DFT results

r2SCAN+rVV10 predicts that the (100) Cl5CsGe2 surface in Pmn21 has a surface ionization potential (IP) of 6.34 eV.
r2SCAN+rVV10 predicts that the (021) potassium hexafluorohafnate surface in C2/c has a surface ionization potential (IP) of 7.81 eV.
r²SCAN gives the (112) surface of DyPaO4 in I41/amd (remark: 4f levels left out) a surface ionization potential (IP) of 6.60 eV.
r2SCAN+U gives the (10-1) CaH2Mn2NaO12P3 surface in C2/c (O (out of MnPO2) termination above O, MnPO (out of MnPO2) and O, from the bulk band edges) a surface ionization potential (IP) of 6.30 eV.
LDA predicts that the (11-20) KScSeTe surface in R3m (6.1 Å thick layer) has a surface ionization potential (IP) of 4.48 eV.
HSE12 gives the (010) CsFS2Th surface in P21/m (4.2 Å thick layer) a surface ionization potential (IP) of 5.66 eV.
HSE06 predicts that the (010) Ba2Bi2Zn surface in Ibam (Ba termination above Bi, from the bulk band edges) has a surface ionization potential (IP) of 3.02 eV.
GGA-PBEsol gives the (010) surface of Pb3SnS4 in C2/m (8.3 Å film) a surface ionization potential (IP) of 4.46 eV.